First-principles data

Calculations on La₄AgO₇ in No. 12 with r2SCAN meta-GGA yield an E_hull of 12 meV atom⁻¹, an atomization energy per atom of 6.32 eV/atom, a D(EF) of 0.05 per eV per atom, an unrenormalized Sommerfeld coefficient γ0 of 1.4 mJ/(mol K²) and a density ρ of 6.80 g/cc.